Calculated properties

1. AcH₂(111) [Fm3̄m]/RbTbSe₂(0001) [R3̄m] stack: r2SCAN+rVV10 with HSE06 band edges (remark: this method failed a lab check: a barrier's change between two metals on one substrate; 4f levels left out) barrier height ΦBn 1.48 eV, barrier height ΦBp 1.06 eV